Simulation summary

| formula | symmetry | theory | remark | result |
|---|---|---|---|---|
| Ba2PtH6 | Fm-3m, #225 | r2SCAN | - | cell volume 536.8 Å³; number of formula units Z 4 |
| Ag4Au2In | C2/m | r2SCAN | - | unit cell volume (Z = 2) 272.3 Å³; volume per atom 19.45 Å³ |
| trirutile LiMgFeF6 | P4_2nm, #102 | PBE+U | - | unit cell volume (18 atoms) 205.0 Å³ |
| Hf3Zr5Si8O32 | P2 | r2SCAN | - | conventional cell volume 522.2 Å³; number of atoms in the cell 48; volume per atom 10.88 Å³ |
| GaIn2BN4 | P3m1, #156 | PBEsol | - | volume of the unit cell (8 atoms) 96.08 Å³; volume per atom 12.01 Å³ |
| Fe8P2Sb5As | Cm, #8 | PBEsol | doubtful | conventional cell volume 468.2 Å³; number of formula units Z 2; volume per atom 14.63 Å³ |
| Ni3Pd3C2 | C2, #5 | PET-OMat-S (machine-learned potential) | - | unit cell volume (Z = 2) 186.0 Å³ |
| Tl13Sb5O2 | P-1, #2 | r2SCAN | - | unit cell volume (40 atoms) 1227 Å³ |
| K7SrBi2B15O30 | R32, #155 | r2SCAN | - | volume of the conventional unit cell (hexagonal axes) 2369 Å³; number of atoms in the cell 165; volume per atom 14.36 Å³ |
| AlB3N4 | Pmm2, #25 | rev-vdW-DF2 | - | unit cell volume (16 atoms) 154.2 Å³ |
| TiSe2 (titanium diselenide) | Fd-3m, #227 | r2SCAN | - | unit cell volume 1084 Å³; number of atoms in the cell 48; volume per atom 22.57 Å³ |
| Li2PbSiTe4 | I-42m, #121 | r2SCAN+rVV10 | - | conventional cell volume 463.0 Å³; number of atoms in the cell 16 |